Calculated properties

formula, symmetry, case, method, spread of ¹⁹³Ir Mössbauer isomer shifts between sites (max − min) [mm/s]
Co4NiIr5, "P2/c, monoclinic", element: Ir, r²SCAN, 0.26